Simulation summary

LiGa4VO8 [C2/m]
functional: r2SCAN+U
average vanadium spin moment with its induced spin polarisation included: 2 Bohr magnetons

Sr2InSnN [P21/m]
functional: r2SCAN+rVV10
abs. cross section per particle volume (small sphere in water, 400–700 nm): 14 μm²/μm³
abs. cross section per particle volume (small sphere in water, 700–1350 nm): 2.7 μm²/μm³

Mn5Cr(PO4)6 [P1]
functional: r2SCAN+U
valence-band effective DOS at 300 K: 2.3e+20 per cm³
VB1–VB2 splitting in the spin channel of the VBM: 0.31 eV
energy separation between the spin-up and spin-down valence-band maxima: 0.23 eV

Ti3Ta2Rh [Cmmm]
functional: DFT (r2SCAN)
calculated band-gap energy (incl. SOC): 0.00 eV

GdCu4Au [F-43m]
functional: DFT (r2SCAN)
wavelength of the dip in reflectivity: 740 nm
reflectance at the dip: 38 %

HfV2Ga4 [I4/mmm]
functional: DFT (r2SCAN)
d ln μ/d ln V of the magnetic moment μ: 2.88
bulk modulus: 128 GPa

HgZnSe2 [Pna21], point defect V_Hg, at the allowed chemical potentials that minimize its formation energy
functional: r2SCAN+rVV10 with HSE06 band edges
remark: further charges may be stable
defect formation enthalpy with the Fermi energy at midgap: 1.38 eV

AcFeO3 [Imma]
functional: r2SCAN+U
highest spin moment in any atom-centred sphere: 3.92 Bohr magnetons
average spin splitting in the highest 1 eV of occupied states: 0.028 eV
mean spin-splitting energy over the first 1 eV of the unoccupied bands: 0.011 eV
altermagnetic stabilisation energy, min E_other − min EAM: 36 meV per magnetic atom

ScGeTe4 [Cmc21]
functional: r2SCAN+rVV10
worst-axis ρ0λ: 211 ×10⁻¹⁶ Ω m²

Ca4Mn3AlO10 [Pm]
functional: r2SCAN+U
electron occupation of the 3d subshell per manganese atom: 4.9
VBM-referenced center of mass of the occupied Mn 3d partial DOS: -3.86 eV
electron occupation of the 3p subshell per aluminum atom: 0.7
VBM-referenced center of mass of the occupied Al 3p partial DOS: -3.87 eV
electron occupation of the 2p subshell per oxygen atom: 5.2
VBM-referenced center of mass of the occupied O 2p partial DOS: -3.09 eV

RbTiTe2 [C2/c]
functional: r2SCAN+rVV10
magnitude of the spin contribution to the titanium magnetic moment in the presence of SOC: 0.89 Bohr magnetons

Ag2SnSb [R-3m]
functional: DFT (r2SCAN)
remark: doubtful: it relaxed to a cell whose proportions differ from the given one's by over 8%
formation energy from the elements: 0.21 eV atom⁻¹

magnesium metaphosphate [C2/c]
functional: DFT (r2SCAN)
maximum phonon wavenumber: 1386 cm-1
maximum ωLO(Γ): 1379 cm-1
average phonon wavenumber: 540 cm-1
Debye temperature θD from the average phonon frequency: 1036 K
largest frequency gap in the phonon band structure: 112 cm-1
zero-point energy: 100.5 meV/atom

Ta5Ru6Cu [Immm]
functional: DFT (r2SCAN)
bulk modulus B: 266 GPa

C2N2Se [Pbca]
functional: DFT (LDA)
hole conductivity effective mass (directional harmonic mean): 1.871 mₑ

CaBiO(CO3)F [Pcca], holes
functional: r2SCAN + spin-orbit coupling
remark: The holes are so heavy that they may hop rather than move in bands, which the calculation assumes
Seebeck coefficient at 900 K and a carrier concentration of 1e+18 cm⁻³: 845 uV/K
Seebeck coefficient at 900 K and a carrier concentration of 1e+19 cm⁻³: 646 uV/K
Seebeck coefficient at 900 K and a carrier concentration of 1e+20 cm⁻³: 448 uV/K
Seebeck coefficient at 900 K and a carrier concentration of 1e+21 cm⁻³: 246 uV/K